Formula & Symmetry & Theory & Result \\
\hline
SnTi$_2$O$_6$ & C2/c, no. 15 & r2SCAN & cell volume V 400.3 Å³; number of formula units Z 4 \\
Pb$_4$SSe$_2$Te & P4/mmm, no. 123 & PET-OMat-S (machine-learned potential) & conventional cell volume 246.0 Å³; number of atoms in the cell 8 \\
Sn$_3$PtRh$_2$Zr$_3$ & P-62m, no. 189 & r2SCAN & unit-cell volume 174.8 Å³; number of formula units Z 1; volume per atom 19.42 Å³ \\
Sb$_2$TeSe$_2$ & P-3m1, no. 164 & r2SCAN+rVV10 & cell volume V (Z = 1) 147.4 Å³ \\